Simulation summary

r2SCAN shifted to the HSE06 gap gives K3NbO(PO4)2 (space group P21/c) an onset of direct absorption at 1 per μm of 4.87 eV, a theoretical onset above band gap of 0.18 eV, an onset of direct absorption at 10 per μm of 5.43 eV, a direct absorption at 589 nm of 0.00 per μm and an efficiency of an ideal solar cell 0.5 μm thick by direct absorption of 0.0 %.

r2SCAN+rVV10 shifted to the HSE06 gap gives LiBaBiCl6 (space group P312, no. 149) an onset of direct absorption at 1 per μm of 4.93 eV, a theoretical onset above band gap of 0.02 eV, an onset of direct absorption at 10 per μm of 5.07 eV, a direct absorption at 589 nm of 0.00 per μm and an efficiency of an ideal solar cell 0.5 μm thick by direct absorption of 0.0 %.